Computed values

r²SCAN run on Ru4TiSc3 (space group R-3m) finished: elastic constant C11 = 257 GPa, elastic constant C12 = 117 GPa, elastic constant C13 = 133 GPa, elastic constant C33 = 239 GPa, elastic constant C44 = 87.0 GPa, elastic constant C14 = 23.1 GPa
r²SCAN run on La3NiRh2In2Sn (space group Amm2) finished: elastic constant C44 = 24.5 GPa, elastic constant C55 = 39.8 GPa, elastic constant C66 = 41.0 GPa
r²SCAN run on BaTiV2O8 (space group C2/m) finished: elastic constant C44 = 39.2 GPa, elastic constant C55 = 25.8 GPa, elastic constant C66 = 35.2 GPa, elastic constant C15 = -18.7 GPa, elastic constant C25 = -10.6 GPa, elastic constant C35 = -4.1 GPa
r2SCAN+U run on V2Ba3O7 (space group I4/mmm) finished: elastic constant C11 = 215 GPa, elastic constant C12 = 77.1 GPa, elastic constant C13 = 67.8 GPa, elastic constant C33 = 193 GPa, elastic constant C44 = 41.5 GPa, elastic constant C66 = 100 GPa